DFT results

Within DFT-PBEsol, Y3PdIn5 in P-62m is found to have a conventional cell volume of 209.4 Å³ and a number of formula units Z of 1.